NaAg2Cl3 in Immm; r2SCAN; conventional cell volume: 277.5 Å³; number of formula units Z: 2
α-Sb2Te3; SCAN; volume of the conventional unit cell (hexagonal axes, Z = 3): 508.5 Å³; volume per atom: 33.90 Å³